Computed values

Crystal; Symmetry; Case; Functional; Result; observed
Hf2Sc3MgN6; C2/m; -; r²SCAN; "E_hull 18 meV per atom; cohesive energy 6.60 eV atom⁻¹; DOS(EF) 0.13 per eV per atom; bare electronic specific heat coefficient γ 3.6 mJ/(mol K²); density 7.34 g cm⁻³; formation enthalpy with spin-orbit coupling -1.996 eV atom⁻¹"; -
Ni2Nb2Y; I4/mmm; -; PBEsol+DMFT; Sommerfeld constant 21.150 mJ/(mol K²); -
SnGa3Ni4La2; P-4m2; -; r²SCAN; "E_hull 24 meV per atom; cohesive energy 4.39 eV atom⁻¹; DOS(EF) 0.69 per eV per atom; bare electronic specific heat coefficient γ 16.2 mJ/(mol K²); density 7.73 g cm⁻³; formation enthalpy with spin-orbit coupling -0.561 eV atom⁻¹"; -
Pd12NbY3; P4/mmm; -; r²SCAN; "E_hull 0.0 meV per atom; cohesive energy 5.03 eV atom⁻¹; DOS(EF) 0.18 per eV per atom; bare electronic specific heat coefficient γ 6.7 mJ/(mol K²); density 10.2 g cm⁻³"; -
ZrNbSb; I4/mmm; -; PBEsol+DMFT; Sommerfeld constant 4.095 mJ/(mol K²); -
CaCl2-type CaBr2; Pnnm; -; r2SCAN+rVV10; "CV at 50 K 36.0 J/(mol K); CV at 100 K 57.3 J/(mol K); CV at 200 K 69.3 J/(mol K); CV at 298 K 72.3 J/(mol K); CV at 600 K 74.1 J/(mol K); CV at 1000 K 74.7 J/(mol K)"; heat capacity = 75.05 J/(mol K) (298.15 K)
TiHf2N; Immm; -; PBEsol+DMFT; Sommerfeld constant 5.296 mJ/(mol K²); -
Co6LiZnGa4; I4/mmm; -0.5% biaxial strain in the (100) plane; PBEsol+DMFT; Sommerfeld constant 20.09 mJ/(mol K²); -
CaB2N2H10; C2; -; r2SCAN+rVV10; "entropy of lattice vibrations at 50 K 10 J/(mol K); entropy of lattice vibrations at 100 K 38 J/(mol K); entropy of lattice vibrations at 200 K 96 J/(mol K); entropy of lattice vibrations at 298 K 146 J/(mol K); entropy of lattice vibrations at 600 K 274 J/(mol K); entropy of lattice vibrations at 1000 K 405 J/(mol K)"; -
MnNi4Ga3; R-3m; -; r²SCAN; "E_hull 26 meV per atom; cohesive energy 4.17 eV atom⁻¹; DOS(EF) 0.44 per eV per atom; bare electronic specific heat coefficient γ 8.32 mJ/(mol K²); density 8.64 g cm⁻³"; -
Ag2BaS2; P-3m1; -; PET-OMAD-S (machine-learned potential); standard entropy at 298.15 K 212.20 J/(mol K); -
MnBaKO4; Pnma; -; r2SCAN+U; "entropy of lattice vibrations at 50 K 22.4 J/(mol K); entropy of lattice vibrations at 100 K 66.5 J/(mol K); entropy of lattice vibrations at 200 K 139.3 J/(mol K); entropy of lattice vibrations at 298 K 192.5 J/(mol K); entropy of lattice vibrations at 600 K 299.6 J/(mol K); entropy of lattice vibrations at 1000 K 385.0 J/(mol K)"; -
Nd3Tl; Pm-3m; -; r²SCAN; "E_hull 11 meV per atom; DOS(EF) 0.92 per eV per atom; bare electronic specific heat coefficient γ 8.64 mJ/(mol K²); density 8.53 g cm⁻³; net magnetic moment excluding 4f moments 1.22 μB per formula unit; formation enthalpy with spin-orbit coupling -0.309 eV atom⁻¹"; -
gallogermanate bromide sodalite (Ga3Na4Ge3O12Br); -; -; r²SCAN; "entropy of lattice vibrations at 50 K 51 J/(mol K); entropy of lattice vibrations at 100 K 159 J/(mol K); entropy of lattice vibrations at 200 K 359 J/(mol K); entropy of lattice vibrations at 298 K 520 J/(mol K); entropy of lattice vibrations at 600 K 860 J/(mol K); entropy of lattice vibrations at 1000 K 1138 J/(mol K)"; -
CuAgSe; Cmcm; -; r²SCAN; "CV at 50 K 39.0 J/(mol K); CV at 100 K 58.2 J/(mol K); CV at 200 K 69.6 J/(mol K); CV at 298 K 72.3 J/(mol K); CV at 600 K 74.1 J/(mol K); CV at 1000 K 74.7 J/(mol K)"; -
GaSiO3; P-31m; -; r²SCAN; "CV at 50 K 6.0 J/(mol K); CV at 100 K 22.0 J/(mol K); CV at 200 K 55.0 J/(mol K); CV at 298 K 79.5 J/(mol K); CV at 600 K 109.5 J/(mol K); CV at 1000 K 118.5 J/(mol K)"; -